First-principles data

At the r2SCAN+U level, Sr<sub>4</sub>Mn<sub>3</sub>O<sub>10</sub> in Cmce, orthorhombic shows a pressure coefficient of the highest-frequency mode of 9.6 cm-1/GPa, a mode Grüneisen parameter of the highest-frequency phonon of 1.31, a minimum mode Grüneisen parameter for frequencies at or above 50 cm-1 of 0.4 and a volumetric elastic modulus of 115 GPa.
At the r²SCAN level, YRu<sub>2</sub>P<sub>2</sub> in I4/mmm, tetragonal shows a pressure coefficient of the highest-frequency mode of 6.2 cm-1/GPa, a mode Grüneisen parameter of the highest-frequency phonon of 2.48, a minimum mode Grüneisen parameter for frequencies at or above 50 cm-1 of 1.0 and a volumetric elastic modulus of 166 GPa.
According to r2SCAN+rVV10, Nb<sub>2</sub>CS<sub>2</sub> in R-3m, rhombohedral has a pressure coefficient of the highest-frequency mode of 5.4 cm-1/GPa, a mode Grüneisen parameter of the highest-frequency phonon of 0.51, a minimum mode Grüneisen parameter for frequencies at or above 50 cm-1 of 0.28 and a volumetric elastic modulus of 53 GPa.
At the r2SCAN+rVV10 level, Zr<sub>5</sub>Te<sub>6</sub> in P-3m1, trigonal shows a pressure coefficient of the highest-frequency mode of 3.0 cm-1/GPa, a mode Grüneisen parameter of the highest-frequency phonon of 1.04, a minimum mode Grüneisen parameter for frequencies at or above 50 cm-1 of 0.7 and a volumetric elastic modulus of 78 GPa.
According to r2SCAN+U, SrMn<sub>7</sub>O<sub>12</sub> in Im-3, cubic has a pressure coefficient of the highest-frequency mode of 4.5 cm-1/GPa, a mode Grüneisen parameter of the highest-frequency phonon of 1.52, a minimum mode Grüneisen parameter for frequencies at or above 50 cm-1 of -0.1 and a volumetric elastic modulus of 196 GPa.
At the r²SCAN level, CoPdP in P4/nmm, tetragonal shows a pressure coefficient of the highest-frequency mode of 2.9 cm-1/GPa, a mode Grüneisen parameter of the highest-frequency phonon of 1.24, a minimum mode Grüneisen parameter for frequencies at or above 50 cm-1 of 1.24 and a volumetric elastic modulus of 195 GPa.
At the r²SCAN level, Cr<sub>3</sub>IrN in Pm-3m, cubic (remark: In frozen waves, with the same functional and other k-points, the mode nearest to the one at 153 cm⁻¹ lies at 164, so that frequency is doubtful) shows a pressure coefficient of the highest-frequency mode of 6.0 cm-1/GPa, a mode Grüneisen parameter of the highest-frequency phonon of 1.85, a minimum mode Grüneisen parameter for frequencies at or above 50 cm-1 of 1.38 and a volumetric elastic modulus of 197 GPa.
At the r²SCAN level, Ge3N4 in P31c shows a pressure coefficient of the highest-frequency mode of 5.8 cm-1/GPa, a mode Grüneisen parameter of the highest-frequency phonon of 1.19, a minimum mode Grüneisen parameter for frequencies at or above 50 cm-1 of -1.2 and a volumetric elastic modulus of 186 GPa. As measured, it has a bulk modulus of 178 GPa (α).